Within r²SCAN, RuTi6TeSe in P-6, #174 is found to have a cell volume V of 152.3 Å³ and a number of atoms in the cell of 9.
Within r²SCAN, PtTl2F6 in Fm-3m, #225 is found to have a unit cell volume (Z = 4) of 623.4 Å³.